Computed values

r2SCAN+rVV10 predicts that hexagonal Co (0001) with a CaF₂ (111) overlayer (remark: an idealized interface; this method failed its lab check) has an inverse interfacial capacitance density at fixed ionic positions of 0.3 m²/F and a ΔEOT in the optical (ion-clamped) limit of 0.1 angstrom.
r2SCAN+rVV10 predicts that WSi₂ (001) with a tetragonal HfO₂ (001) (distorted by relaxation) overlayer (remark: an idealized interface; this method failed its lab check) has an inverse interfacial capacitance density at fixed ionic positions of 0.1 m²/F and a ΔEOT in the optical (ion-clamped) limit of 0.0 angstrom.